learned potential, on a structure that it relaxed and DFT didn't predicts that a Zn$_3$Au$_2$Cu$_9$Pd$_2$Sb$_2$(001) slab (P4mm) (slab: large) has a machine-learning force field (MLFF) adsorption energy ΔE$_{ads}$ of S at a geometry relaxed only with the MLFF of -0.02 eV.